Simulation summary

## Cu2BeSiS4 (space group I-42m, no. 121)
DFT-r2SCAN results
Fröhlich coupling constant αh: 0.52
dimensionless Fröhlich coupling strength for conduction electrons: 0.41

## cubic BAs (space group F-43m)
DFT-r2SCAN results
Fröhlich coupling constant αh: 0.0044
dimensionless Fröhlich coupling strength for conduction electrons: 0.0044